formula; space group; method; result
CaSrBa2Se3S; Pm; PBEsol; "conventional cell volume 242.8 Å³; number of formula units Z 1; volume per atom 30.35 Å³"
BiSrBa; Imm2; MACE-MPA-0 (machine-learned potential); "conventional cell volume 511.4 Å³; number of atoms in the cell 12"
ordered W0.25Mo0.75S2; P63/mmc; rev-vdW-DF2; conventional cell volume (24 atoms) 428.9 Å³
Ga6NP4As; P3m1; rev-vdW-DF2; conventional cell volume (12 atoms) 233.7 Å³
Zr2SeS; Pc; GFN1-xTB (tight binding); "conventional cell volume 167.5 Å³; number of formula units Z 2; volume per atom 20.94 Å³"
ordered LiCl0.5Br0.5; R-3m; PBE; "conventional cell volume (hexagonal axes, 12 atoms) 227.5 Å³; volume per atom 18.96 Å³"
ordered W0.75Mo0.25Si2; Immm; PBEsol; conventional cell volume (24 atoms) 320.6 Å³
Al2TeSe; R3m; PET-OMAD-S+D3(BJ) (machine-learned potential); "conventional cell volume (hexagonal axes) 311.1 Å³; number of formula units Z 3; volume per atom 25.93 Å³"
Ba4CdTe5; I4/mmm; PET-OMat-S (machine-learned potential); conventional cell volume (Z = 2) 842.6 Å³
TaInS2Se2; Pm; PBE+D3(BJ); "conventional cell volume 140.2 Å³; number of formula units Z 1"
Bi2AgRb4Cs; R-3m; r2SCAN+rVV10; "conventional cell volume (hexagonal axes) 1032 Å³; number of atoms in the cell 24"
Ru2Si; Fm-3m; r2SCAN+rVV10; conventional cell volume (12 atoms) 174.4 Å³